{"formula": "amorphous N0.5714Si0.4286", "case": "Si-site Zn, site-averaged", "xc": "HSE06 hybrid DFT", "remark": "this method missed its lab check in oxides; a learned potential made the glass; only 1 of 6 sites gave a value", "vertical trap level above the valence band edge for q = 0 → -1 [eV]": 1.22, "vertical charge transition level below the CBM, charge 0 to -1 [eV]": 2.69}